Simulation summary

At the r2SCAN level, InCu₃SrS₄ [Ama2, no. 40] shows an onset of strong absorption (10 per μm) of 2.264 eV, a reflectance at 589 nm of 26.89 %, a refractive index at 589 nm of 3.114, an extinction coefficient at 589 nm of 0.335, a refractive index at 193 nm of 2.039 and an extinction coefficient at 193 nm of 1.635. According to PBEsol, CaBeO₂ [I4̄2d, no. 122] has an onset of strong absorption (10 per μm) of 5.647 eV, a reflectance at 589 nm of 10.91 %, a refractive index at 589 nm of 1.986, an extinction coefficient at 589 nm of 0.000, a refractive index at 193 nm of 2.563 and an extinction coefficient at 193 nm of 0.706. At the PBEsol level, KScS₂O₈ [C2/m, no. 12] (keeping the ScAgS₂O₈ lattice) shows an onset of strong absorption (10 per μm) of 4.722 eV, a reflectance at 589 nm of 7.392 %, a refractive index at 589 nm of 1.747, an extinction coefficient at 589 nm of 0.000, a refractive index at 193 nm of 1.938 and an extinction coefficient at 193 nm of 0.173. As measured, unstrained KScS2O8 (phase not stated) has a refractive index of 1.528 (single crystal, at 589 nm, in the basal plane, crystals regarded as uniaxial positive). At the HSE06+BSE level, AuRhO2 [R-3m] (+5.4% shear strain between [1-100] and [0001]) shows an onset of strong absorption (10 per μm) of 2.297 eV. At the PBE0 level, HgAg₂GeS₂Te₂ [Aem2, no. 39] shows an onset of strong absorption (10 per μm) of 2.518 eV, a reflectance at 589 nm of 28.84 %, a refractive index at 589 nm of 3.287, an extinction coefficient at 589 nm of 0.314, a refractive index at 193 nm of 2.272 and an extinction coefficient at 193 nm of 1.553. At the LAK level, GeZrO3 [P4mm] shows an onset of strong absorption (10 per μm) of 3.872 eV, a reflectance at 589 nm of 17.09 %, a refractive index at 589 nm of 2.410, an extinction coefficient at 589 nm of 0.000, a refractive index at 193 nm of 2.534 and an extinction coefficient at 193 nm of 1.695. According to SCAN, AlAuBa₂O₄ [P4/mmm, no. 123] has an onset of strong absorption (10 per μm) of 3.235 eV, a reflectance at 589 nm of 16.64 %, a refractive index at 589 nm of 2.378, an extinction coefficient at 589 nm of 0.000, a refractive index at 193 nm of 2.114 and an extinction coefficient at 193 nm of 0.655. According to r2SCAN, CdNa₂Br₄ [Cmmm, no. 65] has an onset of strong absorption (10 per μm) of 4.673 eV, a reflectance at 589 nm of 8.974 %, a refractive index at 589 nm of 1.855, an extinction coefficient at 589 nm of 0.000, a refractive index at 193 nm of 2.344 and an extinction coefficient at 193 nm of 0.451. According to r2SCAN, HgZn₃SSe₃ [Pm, no. 6] has an onset of strong absorption (10 per μm) of 2.632 eV, a reflectance at 589 nm of 23.25 %, a refractive index at 589 nm of 2.841, an extinction coefficient at 589 nm of 0.234, a refractive index at 193 nm of 2.339 and an extinction coefficient at 193 nm of 1.759. At the PBEsol level, CaHfN2 [P4/nmm] shows an onset of strong absorption (10 per μm) of 2.851 eV, a reflectance at 589 nm of 23.84 %, a refractive index at 589 nm of 2.902, an extinction coefficient at 589 nm of 0.125, a refractive index at 193 nm of 2.085 and an extinction coefficient at 193 nm of 1.387. At the GW (G₀W₀@PBEsol) level, AlInIr₂Ti₂Mg₂ [P4̄m2, no. 115] (under biaxial strain of +1% in the (001) plane, other dimensions fixed) shows an onset of strong absorption (10 per μm) of 1.654 eV, a reflectance at 589 nm of 57.31 %, a refractive index at 589 nm of 6.088, an extinction coefficient at 589 nm of 2.610, a refractive index at 193 nm of 1.522 and an extinction coefficient at 193 nm of 2.256. According to r2SCAN0, GaAlLi₂Se₄ [I4̄, no. 82] has an onset of strong absorption (10 per μm) of 4.962 eV, a reflectance at 589 nm of 13.95 %, a refractive index at 589 nm of 2.192, an extinction coefficient at 589 nm of 0.000, a refractive index at 193 nm of 2.982 and an extinction coefficient at 193 nm of 1.085. At the HLE16 level, InHgAsSe [R3m, no. 160] (remark: doubtful: so small a gap may close between the k-points) shows an onset of strong absorption (10 per μm) of 1.694 eV, a reflectance at 589 nm of 31.14 %, a refractive index at 589 nm of 3.340, an extinction coefficient at 589 nm of 0.752, a refractive index at 193 nm of 1.390 and an extinction coefficient at 193 nm of 1.410. According to HSE06+D3(BJ), PtN₂O₂ [R3̄m, no. 166] (uniaxially strained by +2.4% along [11̄00], zero transverse strain) has an onset of strong absorption (10 per μm) of 3.752 eV, a reflectance at 589 nm of 14.88 %, a refractive index at 589 nm of 2.256, an extinction coefficient at 589 nm of 0.000, a refractive index at 193 nm of 1.628 and an extinction coefficient at 193 nm of 1.392. According to HSE06, stillwellite-type barium borophosphate has an onset of strong absorption (10 per μm) of 8.831 eV, a reflectance at 589 nm of 5.894 %, a refractive index at 589 nm of 1.641, an extinction coefficient at 589 nm of 0.000, a refractive index at 193 nm of 1.773 and an extinction coefficient at 193 nm of 0.000. At the mBEEF level, HgCdO₂ [P2₁/c, no. 14] (2:2 superlattice) shows an onset of strong absorption (10 per μm) of 2.218 eV, a reflectance at 589 nm of 21.29 %, a refractive index at 589 nm of 2.626, an extinction coefficient at 589 nm of 0.444, a refractive index at 193 nm of 1.749 and an extinction coefficient at 193 nm of 1.164. At the r2SCAN level, YLa₃Mg₂O₈ [Amm2, no. 38] shows an onset of strong absorption (10 per μm) of 5.124 eV, a reflectance at 589 nm of 13.31 %, a refractive index at 589 nm of 2.149, an extinction coefficient at 589 nm of 0.000, a refractive index at 193 nm of 2.590 and an extinction coefficient at 193 nm of 1.108. At the HSE12s level, YScO3 [Pnma] (-2% uniaxial strain along [001]) shows an onset of strong absorption (10 per μm) of 7.071 eV, a reflectance at 589 nm of 10.77 %, a refractive index at 589 nm of 1.977, an extinction coefficient at 589 nm of 0.000, a refractive index at 193 nm of 2.440 and an extinction coefficient at 193 nm of 0.000. At the DD-RSH-CAM level, AgZnCsS₂ [Cmme, no. 67] shows an onset of strong absorption (10 per μm) of 4.619 eV, a reflectance at 589 nm of 13.35 %, a refractive index at 589 nm of 2.152, an extinction coefficient at 589 nm of 0.000, a refractive index at 193 nm of 2.669 and an extinction coefficient at 193 nm of 1.242. At the HSE03 level, CdMg3Te4 [Pmm2] shows an onset of strong absorption (10 per μm) of 3.327 eV, a reflectance at 589 nm of 19.50 %, a refractive index at 589 nm of 2.582, an extinction coefficient at 589 nm of 0.000, a refractive index at 193 nm of 2.130 and an extinction coefficient at 193 nm of 2.164. At the HSE06 level, β-Mg2P2O7 [C2/m] shows an onset of strong absorption (10 per μm) of 9.421 eV, a reflectance at 589 nm of 5.067 %, a refractive index at 589 nm of 1.581, an extinction coefficient at 589 nm of 0.000, a refractive index at 193 nm of 1.689 and an extinction coefficient at 193 nm of 0.000. Measurements on Mg2P2O7 (monoclinic, P21/c) find a refractive index of 1.604 (at 589 nm). At the r2SCAN level, Ge₂PN₃ [P2₁, no. 4] shows an onset of strong absorption (10 per μm) of 2.120 eV, a reflectance at 589 nm of 34.25 %, a refractive index at 589 nm of 3.768, an extinction coefficient at 589 nm of 0.438, a refractive index at 193 nm of 2.261 and an extinction coefficient at 193 nm of 1.611. At the DSH level, VMgO₃ [Cmcm, no. 63] ((010) in-plane biaxial strain of -1%) shows an onset of strong absorption (10 per μm) of 7.564 eV, a reflectance at 589 nm of 5.523 %, a refractive index at 589 nm of 1.614, an extinction coefficient at 589 nm of 0.000, a refractive index at 193 nm of 1.768 and an extinction coefficient at 193 nm of 0.000. At the r2SCAN level, Ga₄P₃Bi [I4̄2m, no. 121] shows an onset of strong absorption (10 per μm) of 1.996 eV, a reflectance at 589 nm of 40.34 %, a refractive index at 589 nm of 4.364, an extinction coefficient at 589 nm of 0.697, a refractive index at 193 nm of 1.392 and an extinction coefficient at 193 nm of 2.662.